rhombohedral SrLaRh intermetallic [R-3m] was studied in r2SCAN+rVV10, where its imaginary part of the interband dielectric function at 0.5 eV equals 46, its imaginary part of the interband dielectric function at 0.75 eV equals 31, its imaginary part of the interband dielectric function at 1 eV equals 26, its imaginary part of the interband dielectric function at 1.25 eV equals 21, its imaginary part of the interband dielectric function at 1.5 eV equals 17 and its imaginary part of the interband dielectric function at 2 eV equals 12.